Calculated properties

rock-salt BaO (Fm-3m) by PET-OMAD-S (machine-learned potential) => directionally averaged linear coefficient of thermal expansion (CTE) at 300 K 17.89 ppm/K, Grüneisen constant γ at 300 K 2.072, C_p at 300 K 48.72 J/(mol K), S_298.15 74.96 J/(mol K); vs measured: linear thermal expansion coefficient 17.8 10⁻⁶/K (B1, 293 to 1148 K), Grüneisen parameter 1.631 (rock salt, 298 K), heat capacity 47.3 J/(mol K) (298.15 K), standard entropy 70.42 J/(mol K) (298 K)
CuAlTiS4 (Imma) by r2SCAN => vibrational contribution to the entropy at 50 K 12.6 J/(mol K), vibrational contribution to the entropy at 100 K 49.0 J/(mol K), vibrational contribution to the entropy at 200 K 125.3 J/(mol K), vibrational contribution to the entropy at 298 K 184.1 J/(mol K), vibrational contribution to the entropy at 600 K 298.2 J/(mol K), vibrational contribution to the entropy at 1000 K 385.7 J/(mol K)
LaAg3In2 (C2/m) by r2SCAN => energy above the hull (EAH) 12 meV atom⁻¹, cohesive energy of the solid 3.22 eV/atom, density of states at the Fermi energy 0.34 per eV per atom, bare electronic specific heat coefficient γ 4.86 mJ/(mol K²), crystal density 8.48 g/cm³
LaCrSi2 (Cmcm) by r2SCAN => energy above the hull (EAH) 0.0 meV atom⁻¹, cohesive energy of the solid 4.79 eV/atom, density of states at the Fermi energy 0.37 per eV per atom, bare electronic specific heat coefficient γ 3.52 mJ/(mol K²), crystal density 5.19 g/cm³